First-principles data

Copper at the germanium position (Cu_Ge) in chalcopyrite CdGeAs2 (I-42d) (1 of 8 replaced) was studied in PET-MAD-S 1.6 (machine-learned potential), where its substitutional energy equals 1.3 eV.
BaFeIrP2 (I-4m2) was studied in DFT (r2SCAN), where its average QTAIM charge of Ba equals 1.32 e, its average QTAIM charge of Fe equals 0.56 e, its average QTAIM charge of Ir equals -0.57 e and its average QTAIM charge of P equals -0.66 e.